DFT results

orthorhombic Ba₂OI₂ (space group Ibam), for T = 600 K by r2SCAN+rVV10 -> median free path (heat carriers) 3.9 nm, median speed (heat carriers) 1.5 km/s, median lifetime (heat carriers) 2.4 ps
rhombohedral TlBiS₂ (space group R-3m), at the r2SCAN+rVV10 geometry by G0W0@r2SCAN, plus r2SCAN's shift by spin-orbit coupling -> calculated band gap 0.40 eV [lab value: band gap = 0.4 eV]